Simulation summary

Q: What does DFT-r2SCAN give for GaIn2Ca in P4/mmm, tetragonal?
A: The zz component of the Ca electric-field-gradient tensor in its principal axis system is 0.33 ×10²¹ V/m², the asymmetry parameter η of the Ca EFG tensor is 0.00, the abs(CQ) for Ca is 0.330 MHz, the highest nuclear quadrupole resonance frequency of calcium is 0.071 MHz, the zz component of the In electric-field-gradient tensor in its principal axis system is 5.92 ×10²¹ V/m² and the asymmetry parameter η of the In EFG tensor is 0.49.

Q: What does TM give for AuRu2Ti3 in P4/mmm, tetragonal?
A: The near-Fermi-level density of states (DOS, window half-width ≈ 0.4 eV) is 0.744 states/eV per atom.

Task: estimate the DFT-r2SCAN result for TlMnAuS2 in Cmme.
Answer: unsigned on-site spin magnetic moment (Mn, w/ SOC) 4.00 Bohr magnetons

Q: What does DFT-PBEsol give for TbThSe2 in R-3m?
A: The B0 is 99 GPa.

Q: What does DFT-r2SCAN give for Y5O4F7 in C2, monoclinic?
A: The distance to the convex hull is 14 meV per atom, the cohesive energy per atom is 6.65 eV atom⁻¹ and the density is 5.14 g/cm³.

Task: estimate the r²SCAN + spin-orbit coupling result for p-type conduction in C8H8CaO8 in P-1, triclinic (remark: The holes are so heavy that they may hop rather than move in bands, which the calculation assumes).
Answer: Seebeck coefficient S at T = 900 K and doping concentration 1e+18 cm⁻³ 758 μV K⁻¹, Seebeck coefficient S at T = 900 K and doping concentration 1e+19 cm⁻³ 560 μV K⁻¹, Seebeck coefficient S at T = 900 K and doping concentration 1e+20 cm⁻³ 360 μV K⁻¹ and Seebeck coefficient S at T = 900 K and doping concentration 1e+21 cm⁻³ 155 μV K⁻¹

Task: estimate the HSE06 + spin-orbit coupling result for Cd4Te2SeS in I-42m.
Answer: σ/τ at zero doping and T = 600 K 3.2e-05 ×10¹⁸ per Ω m s and σ/τ at zero doping and T = 900 K 0.0028 ×10¹⁸ per Ω m s

Q: What does DFT-r2SCAN give for a dilute Ag solute in ε-Cu3Sn in Pmmn (remark: it replaces Sn; with a chemical potential of 0.0 eV for the replaced atom)?
A: The solution energy relative to the elemental solute is 0.27 eV.

Task: estimate the DFT-r2SCAN result for Zn3Au9Sr in C2/m, monoclinic.
Answer: average volume per atom 18.2 Å^3/atom

Task: estimate the HSE06 + spin-orbit coupling result for electrons in wolframite-type ScNbO4 in P2/c.
Answer: Seebeck coefficient S at T = 300 K and doping concentration 1e+18 cm⁻³ -622 μV K⁻¹, Seebeck coefficient S at T = 300 K and doping concentration 1e+19 cm⁻³ -426 μV K⁻¹, Seebeck coefficient S at T = 300 K and doping concentration 1e+20 cm⁻³ -247 μV K⁻¹ and Seebeck coefficient S at T = 300 K and doping concentration 1e+21 cm⁻³ -137 μV K⁻¹

Q: What does r²SCAN+rVV10 give for NpY2Cs2Se6 in C2/m, monoclinic?
A: The unsigned on-site spin magnetic moment (Np, w/ SOC) is 2.89 Bohr magnetons.

Task: estimate the DFT-r2SCAN result for Sc2CSb in P63/mmc, hexagonal.
Answer: calculated band-gap energy 0.00 eV

Task: estimate the HSE06 + spin-orbit coupling result for p-type conduction in InSiSe3 in P-31m, trigonal.
Answer: Seebeck coefficient S at T = 600 K and doping concentration 1e+18 cm⁻³ 699 μV K⁻¹, Seebeck coefficient S at T = 600 K and doping concentration 1e+19 cm⁻³ 501 μV K⁻¹, Seebeck coefficient S at T = 600 K and doping concentration 1e+20 cm⁻³ 304 μV K⁻¹ and Seebeck coefficient S at T = 600 K and doping concentration 1e+21 cm⁻³ 124 μV K⁻¹

Q: What does DFT-HSE06 give for InAu5Te in P4/mmm, tetragonal?
A: The calculated band-gap energy is 0.00 eV.

Task: estimate the DFT-r2SCAN result for the (221) facet of A15 OsMo3 in Pm-3n, cubic.
Answer: E_surf 3.29 J m⁻²

In experiments on CsH (NaCl type, Fm-3m), the formation enthalpy is -49.9 kJ/mol (298 K).
Q: What does DFT-HSE06 give for CsH in P63/mmc?
A: The E_form is -0.17 eV atom⁻¹.